First-principles data

crystal & symmetry & case & functional & result \\
\hline
NaBa3TaO6 & R-3c & at 300 K & r²SCAN & κL 3.5 W/mK; phonon thermal conductivity of the isotopically pure crystal 3.5 W/mK; κL at 100 nm grain size 2.5 W/mK; lattice thermal diffusivity (D_lat) 1.6 mm²/s; CV per unit volume 2.13 MJ/(m³ K); Cv-weighted anharmonic phonon linewidth as % of frequency 2.7 \\
MoSI & F-43m, cubic & at T = 300 K & r²SCAN & κL 4.3 W/mK; phonon thermal conductivity of the isotopically pure crystal 4.3 W/mK; κL at 100 nm grain size 2.8 W/mK; lattice thermal diffusivity (D_lat) 2.8 mm²/s; CV per unit volume 1.55 MJ/(m³ K); Cv-weighted anharmonic phonon linewidth as % of frequency 0.74 \\
KAl(CO₃)₂ & R-3, rhombohedral & at T = 600 K & r²SCAN & κL,a 3.6 W/mK; lattice thermal conductivity κl in the b direction 3.6 W/mK; c-axis lattice thermal conductivity 0.92 W/mK \\
Al₂CO & R-3m, rhombohedral & at T = 300 K & r²SCAN & κL 16 W/mK; phonon thermal conductivity of the isotopically pure crystal 16 W/mK; κL at 100 nm grain size 12 W/mK; lattice thermal diffusivity (D_lat) 5.7 mm²/s; CV per unit volume 2.77 MJ/(m³ K); Cv-weighted anharmonic phonon linewidth as % of frequency 1.4 \\
La₂SiO₄Te & Pbcm, orthorhombic & at T = 300 K & r²SCAN & κL 2.5 W/mK; phonon thermal conductivity of the isotopically pure crystal 2.6 W/mK; κL at 100 nm grain size 2.0 W/mK; lattice thermal diffusivity (D_lat) 1.3 mm²/s; CV per unit volume 1.91 MJ/(m³ K); Cv-weighted anharmonic phonon linewidth as % of frequency 1.6 \\
Cu₃AsSe₃S & Cm, monoclinic & at T = 300 K & r²SCAN & κL,a 3.9 W/mK; lattice thermal conductivity κl in the b direction 4.1 W/mK; c-axis lattice thermal conductivity 3.8 W/mK \\
RbGa3(SeO3)2F6 & P63mc & at 300 K & r²SCAN & κL,a 1.6 W/mK; lattice thermal conductivity κl in the b direction 1.6 W/mK; c-axis lattice thermal conductivity 0.80 W/mK \\
Rb2Tl2PdO6 & C2/m & at 300 K & r²SCAN & κL,a 3.5 W/mK; lattice thermal conductivity κl in the b direction 3.1 W/mK; c-axis lattice thermal conductivity 2.0 W/mK \\
ZnCoAl₄O₈ & F-43m, cubic & at T = 300 K & r²SCAN+U & κL 29 W/mK; phonon thermal conductivity of the isotopically pure crystal 30 W/mK; κL at 100 nm grain size 15 W/mK; lattice thermal diffusivity (D_lat) 9.8 mm²/s; CV per unit volume 2.97 MJ/(m³ K); Cv-weighted anharmonic phonon linewidth as % of frequency 0.77 \\
Sr3US6 & R-3c & at 300 K & r²SCAN+rVV10 & κL 1.6 W/mK; phonon thermal conductivity of the isotopically pure crystal 1.7 W/mK; κL at 100 nm grain size 1.3 W/mK; lattice thermal diffusivity (D_lat) 1.1 mm²/s; CV per unit volume 1.44 MJ/(m³ K); Cv-weighted anharmonic phonon linewidth as % of frequency 2.4 \\
PtTiO₄ & I4₁md, tetragonal & at T = 600 K & r²SCAN & κL,a 6.4 W/mK; lattice thermal conductivity κl in the b direction 6.4 W/mK; c-axis lattice thermal conductivity 7.0 W/mK \\
ScAlTeO₆ & P-31c, trigonal & at T = 600 K & r²SCAN & κL 6.1 W/mK; phonon thermal conductivity of the isotopically pure crystal 6.2 W/mK; κL at 100 nm grain size 4.7 W/mK; lattice thermal diffusivity (D_lat) 1.8 mm²/s; CV per unit volume 3.46 MJ/(m³ K); Cv-weighted anharmonic phonon linewidth as % of frequency 2.0 \\
beta-AgVO₃ & Cm, monoclinic & at T = 300 K & r²SCAN & κL 1.4 W/mK; phonon thermal conductivity of the isotopically pure crystal 1.4 W/mK; κL at 100 nm grain size 1.3 W/mK; lattice thermal diffusivity (D_lat) 0.53 mm²/s; CV per unit volume 2.58 MJ/(m³ K); Cv-weighted anharmonic phonon linewidth as % of frequency 7.3 \\
BaMn(PO₄)₂ & P-3, trigonal & at T = 300 K & r²SCAN+U & κL,a 5.3 W/mK; lattice thermal conductivity κl in the b direction 5.3 W/mK; c-axis lattice thermal conductivity 2.2 W/mK \\
Sr4P2Te & Fd-3m & at 300 K & r²SCAN+rVV10 & κL 2.0 W/mK; phonon thermal conductivity of the isotopically pure crystal 2.1 W/mK; κL at 100 nm grain size 1.5 W/mK; lattice thermal diffusivity (D_lat) 2.0 mm²/s; CV per unit volume 1.01 MJ/(m³ K); Cv-weighted anharmonic phonon linewidth as % of frequency 2.0 \\
GeIrS & P2₁/c, monoclinic & at T = 300 K & r²SCAN & κL,a 19 W/mK; lattice thermal conductivity κl in the b direction 24 W/mK; c-axis lattice thermal conductivity 22 W/mK \\
MgGaAlSe₄ & I-4, tetragonal & at T = 600 K & r²SCAN+rVV10 & κL 3.6 W/mK; phonon thermal conductivity of the isotopically pure crystal 3.6 W/mK; κL at 100 nm grain size 2.4 W/mK; lattice thermal diffusivity (D_lat) 2.2 mm²/s; CV per unit volume 1.61 MJ/(m³ K); Cv-weighted anharmonic phonon linewidth as % of frequency 2.1 \\
ordered Mg₀.₅Zn₀.₅S & P3m1, trigonal & at T = 600 K & r²SCAN & κL 7.6 W/mK; phonon thermal conductivity of the isotopically pure crystal 7.8 W/mK; κL at 100 nm grain size 4.7 W/mK; lattice thermal diffusivity (D_lat) 4.0 mm²/s; CV per unit volume 1.90 MJ/(m³ K); Cv-weighted anharmonic phonon linewidth as % of frequency 2.7 \\
BaSr₅Te₆ & C2/m, monoclinic & at T = 600 K & r²SCAN+rVV10 & κL 3.2 W/mK; phonon thermal conductivity of the isotopically pure crystal 3.2 W/mK; κL at 100 nm grain size 2.5 W/mK; lattice thermal diffusivity (D_lat) 2.9 mm²/s; CV per unit volume 1.08 MJ/(m³ K); Cv-weighted anharmonic phonon linewidth as % of frequency 2.4 \\
Ca2ScOsO6 & P21/c & at 300 K & r²SCAN & κL,a 6.4 W/mK; lattice thermal conductivity κl in the b direction 6.4 W/mK; c-axis lattice thermal conductivity 6.9 W/mK \\
Mg₂(BO₃)F & Pnma, orthorhombic & at T = 300 K & r²SCAN & κL 9.5 W/mK; phonon thermal conductivity of the isotopically pure crystal 9.7 W/mK; κL at 100 nm grain size 7.2 W/mK; lattice thermal diffusivity (D_lat) 3.3 mm²/s; CV per unit volume 2.85 MJ/(m³ K); Cv-weighted anharmonic phonon linewidth as % of frequency 1.5 \\
gamma-In₂Se₃ & P6₁, hexagonal & at T = 600 K & r²SCAN+rVV10 & κL 0.70 W/mK; phonon thermal conductivity of the isotopically pure crystal 0.70 W/mK; κL at 100 nm grain size 0.53 W/mK; lattice thermal diffusivity (D_lat) 0.49 mm²/s; CV per unit volume 1.42 MJ/(m³ K); Cv-weighted anharmonic phonon linewidth as % of frequency 6.9 \\
orthorhombic inverse perovskite Ca₃SiO & Pnma, orthorhombic & at T = 600 K & r²SCAN & κL,a 1.8 W/mK; lattice thermal conductivity κl in the b direction 1.8 W/mK; c-axis lattice thermal conductivity 1.9 W/mK \\
GaSiS₃ & P-31m, trigonal & at T = 600 K & r²SCAN+rVV10 & κL,a 2.2 W/mK; lattice thermal conductivity κl in the b direction 2.2 W/mK; c-axis lattice thermal conductivity 0.85 W/mK \\